Simulation summary

CrHBr4 (C2/c)
functional: r²SCAN+U+rVV10 shifted to the HSE06 gap
n∞: 1.99
optical dielectric constant: 3.96
589 nm refractive index: 2.10
birefringence Δn at long wavelengths: 0.181
birefringence (λ = 589 nm): 0.189
Abbe coefficient: 10